Calculated properties

| Formula | Space group | System | Functional | Remark | Result | experiment |
|---|---|---|---|---|---|---|
| LaAu8Al2 intermetallic | P-1, #2 | - | r2SCAN meta-GGA | - | formation energy from the elements -0.48 eV per atom | - |
| sodium thallium niobium chloride (NaTlNbCl6) | P-31c, #163 | - | r²SCAN+rVV10 | - | magnitude of the Nb spin magnetic moment with spin-orbit coupling 0.63 μB; total spin magnetic moment with spin-orbit coupling 1.00 μB per formula unit | - |
| rhombohedral polonium | - | - | r²SCAN+rVV10 | - | average QTAIM charge of Po 0.00 e | - |
| chromium palladium boride (Cr3PdB3) | Cmcm, #63 | - | r2SCAN meta-GGA | - | cell volume per atom 10.1 Å³/atom | - |
| CsAsS | C2/m, #12 | - | r²SCAN+rVV10 | - | VB1–VB2 splitting 0.02 eV | - |
| AgTeO4 | C2/c, #15 | - | r2SCAN meta-GGA | - | average QTAIM charge of Ag 1.12 e; average QTAIM charge of Te 3.35 e; average QTAIM charge of O -1.12 e | - |
| Mg5RhAg4 intermetallic | P4/mmm, #123 | - | r2SCAN meta-GGA | - | DOS(EF) 0.30 per eV per atom | - |
| zinc tin fluoride (ZnSnF4) | C2/c, #15 | - | r2SCAN meta-GGA | - | zinc 3d occupation number per atom 10; mean energy of the filled zinc 3d states measured from the valence band edge -4.52 eV; tin 5s occupation number per atom 1.9; mean energy of the filled tin 5s states measured from the valence band edge -3.38 eV; tin 5p occupation number per atom 0.7; mean energy of the filled tin 5p states measured from the valence band edge -4.57 eV | - |
| P63/mmc Mg(0001) on Fm-3m NdS(100) | - | - | r²SCAN+rVV10 | - | interface separation energy 0.801 J/m2; shortest distance across the interface 2.92 angstrom; Φ(Mg) − Φ(NdS) 1.47 eV | - |
| Y2ZrPd5Al2 intermetallic | P4/mbm, #127 | - | r2SCAN meta-GGA | - | aluminum 3p occupation number per atom 2.2; mean energy of the filled aluminum 3p states measured from the Fermi level -3.30 eV | - |
| aluminum chromium tantalum oxide (AlCrTaO6) | P42nm, #102 | - | r²SCAN + spin-orbit coupling | - | orbital moment μL of Cr for spins parallel to the c axis -0.030 μB; orbital moment μL of Ta for spins parallel to the c axis -0.003 μB; orbital magnetic moment of chromium with spins along the a axis -0.034 μB; orbital magnetic moment of tantalum with spins along the a axis -0.002 μB | - |
| Rb2CuBrCl3 | Aea2, #41 | - | r²SCAN+rVV10 shifted to the HSE06 gap | - | refractive index for 589 nm light polarised parallel to the a-axis 2.02; refractive index nb at 589 nm 2.02; n (E ∥ c, λ = 589 nm) 1.87 | - |
| ScMg15 intermetallic | P-6m2, #187 | - | r2SCAN meta-GGA | metallic, and in good metals electrons carry most of the heat | K/G 1.79; longitudinal elastic wave velocity (vl) 6.19 km/s; transverse acoustic velocity 3.51 km/s; average speed of sound 3.90 km/s; ΘD 410 K; κ_min 0.92 W m-1 K-1 | - |
| La3GeS6 | Cmc21 | - | r²SCAN+rVV10 | - | average QTAIM charge of La 1.93 e; average QTAIM charge of Ge 1.09 e; average QTAIM charge of S -1.15 e | - |
| HfTi5 intermetallic | Immm, #71 | - | r2SCAN meta-GGA | - | modulus of rigidity 63.1 GPa; Young's modulus of elasticity 157 GPa; Poisson coefficient 0.25; density ρ 6.35 g cm⁻³; bulk modulus of elasticity 103 GPa; A^U 0.15 | - |
| NiZn6 intermetallic | Cmcm, #63 | - | r2SCAN meta-GGA | - | lightness (L*) 83; CIELAB red-green coordinate a* 1; CIELAB yellow-blue coordinate b* -2; chroma (C*ab) 2 | - |
| Y4C3 | I-43d | at 1.5 GPa | r2SCAN meta-GGA | - | hole effective mass (harmonic mean over directions) 0.206 m0 | - |
| MnPd3Zn2 intermetallic | P4/mmm, #123 | - | r²SCAN + spin-orbit coupling | - | magnetocrystalline anisotropy coefficient -0.27 MJ/m³; MAE -0.14 meV per magnetic atom | - |
| sodium cobalt hafnium sulfide (NaCoHfS3) | P21/m, #11 | - | r2SCAN meta-GGA | - | me* along b 0.65 m0; me* at 4° from [101] 4.7 m0; me* at 11° from [10−1] 30 m0 | - |
| sodium praseodymium telluride (NaPrTe2) | Fd-3m, #227 | (210) surface, NaPrTe2 termination above NaPrTe2, from the bulk band edges | HSE06 hybrid DFT | 4f levels left out | surface electron affinity χ 3.57 eV | - |
| mercury tungsten bromide (Hg2WBr8) | P-1, #2 | - | r²SCAN+rVV10 | - | hull distance 65 meV per atom; cohesive energy of the solid 2.46 eV per atom; density ρ 6.17 g cm⁻³; energy of formation including the spin-orbit interaction -0.475 eV per atom | - |
| palladium gold antimonide (Pd6AuSb2) | C2/m, #12 | - | r2SCAN meta-GGA | - | interband part of Im ε(ω) at a photon energy of 0.5 eV 77; interband part of Im ε(ω) at a photon energy of 0.75 eV 45; interband part of Im ε(ω) at a photon energy of 1 eV 30; interband part of Im ε(ω) at a photon energy of 1.25 eV 24; interband part of Im ε(ω) at a photon energy of 1.5 eV 19; interband part of Im ε(ω) at a photon energy of 2 eV 14 | - |
| ordered In2Sn0.5Ge0.5S | I-4, #82 | - | r2SCAN meta-GGA | - | cell volume per atom 29.4 Å³/atom | - |
| ordered Ta0.5Nb0.5MoCN | Pmm2, #25 | - | r2SCAN meta-GGA | - | lowest principal value of ρe-ph at 300 K from the r2SCAN functional 15.67 micro-ohm cm; resistivity anisotropy ρ_max/ρ_min (r2SCAN) 1.47; phonon-limited resistivity at 77 K from the Ziman formula (r2SCAN) 1.15 micro-ohm cm; r2SCAN relative temperature coefficient of the electron-phonon resistivity, d(ln ρ)/dT, at 300 K 0.510 % per K; τ_Drude (300 K, r2SCAN) 62.7 fs; r2SCAN plasma frequency 2.07 eV | - |
| Ca3Au4 | R-3 | - | r2SCAN meta-GGA | - | first-neighbor distance r(Au–Au) 2.94 angstrom; distance between the nearest calcium and gold atoms 2.94 angstrom | - |
| zinc-blende beryllium selenide | - | start: r²SCAN, carriers: electrons | G0W0 from r²SCAN, with spin-orbit coupling where it matters, averaged at 300 K, over all directions | - | average electron effective mass (G0W0) 0.35 m0 | - |
| V4SiTe8 | F-43m, #216 | - | r²SCAN+rVV10 | - | volume dependence of the magnetic moment, ∂ln m/∂ln V 0.45; bulk modulus of elasticity 51.0 GPa | - |
| TiTe2 (titanium ditelluride) | P63mc, #186 | biaxial ε∥ = +1.5%, (0001) plane | LDA (VWN) | - | DOS near EF (about ±0.2 eV) 0.540 states/eV per atom | - |
| orthorhombic CaVO3 | Pnma, #62 | - | r2SCAN meta-GGA | - | density ρ 4.33 g cm⁻³; decomposition energy ΔEd (compound minus competing phases) -14 meV per atom; cohesive energy of the solid 6.08 eV per atom; density of states at the Fermi energy 0.31 per eV per atom | density = 4.291 g/cm³ (perovskite type, X-ray cell volume) |
| sodium yttrium fluoride (NaY3F10) | Fm-3m, #225 | - | r2SCAN meta-GGA | - | mean atoms-in-molecules (AIM) basin volume for Na 11.2 Å3; mean atoms-in-molecules (AIM) basin volume for Y 11.6 Å3; mean atoms-in-molecules (AIM) basin volume for F 14.3 Å3 | - |
| BiCrWO6 | P42nm | - | r²SCAN+U | - | mean Cr spin magnetic moment including the spin polarization it induces 3 μB | - |
| Ca2NiRhSn2 intermetallic | Pmc21, #26 | - | r2SCAN meta-GGA | - | ωp 3.10 eV; root-mean-square Fermi velocity 3.98 ×10⁵ m/s; ρ0λ product 21.8 ×10⁻¹⁶ Ω m²; minimum plasma energy ħω_p 2.54 eV; maximum plasma frequency 3.97 eV; resistivity × MFP along the best axis 14.3 ×10⁻¹⁶ Ω m² | - |